DFT results

When AlGaCa in C2/m is calculated with r2SCAN meta-GGA, the energy above hull (E_hull) is 12 meV atom⁻¹, the crystal binding energy relative to isolated atoms is 3.31 eV/atom, the D(E_F) is 0.27 per eV per atom, the Sommerfeld parameter γ from the bare DOS at E_F is 1.92 mJ/(mol K²) and the crystallographic density D_x is 3.50 g/cm3.
When Ru₄YSi₆ in I4̄2m is calculated with PBEsol+DMFT, the Sommerfeld parameter γ is 17.80 mJ/(mol K²).
When AlZn₃Y₄ in Pmmm is calculated with r2SCAN meta-GGA, the energy above hull (E_hull) is 5 meV atom⁻¹, the crystal binding energy relative to isolated atoms is 3.47 eV/atom, the D(E_F) is 0.74 per eV per atom, the Sommerfeld parameter γ from the bare DOS at E_F is 13.92 mJ/(mol K²) and the crystallographic density D_x is 5.25 g/cm3.
When HfAg₂Ba₂Se₅ in C2/m is calculated with r²SCAN+rVV10, the S_vib(50 K) is 82 J/(mol K), the S_vib(100 K) is 196 J/(mol K), the S_vib(200 K) is 349 J/(mol K), the S_vib(298 K) is 444 J/(mol K), the S_vib(600 K) is 616 J/(mol K) and the S_vib(1000 K) is 743 J/(mol K).